## tetragonal indium tin molybdenum oxide (InSnMoO6) (space group P42nm, No. 102)
r2SCAN+U results
E_above_hull: 18 meV per atom
density: 6.52 g/cc
DFT+SOC formation energy: -1.949 eV/atom

## monoclinic MgO6Si2Zn (space group C2/c, No. 15)
r²SCAN results
E_above_hull: 5 meV per atom
cohesive energy per atom: 5.73 eV/atom
density: 3.69 g/cc

## Zr2ON2 (space group Pnma)
r²SCAN results
E_above_hull: 100 meV per atom
cohesive energy per atom: 7.06 eV/atom
density: 6.66 g/cc

## C12H12Fe2O8S2 (space group P-1)
r2SCAN+rVV10 results
E_above_hull: 284 meV per atom
cohesive energy per atom: 4.87 eV/atom
density: 1.85 g/cc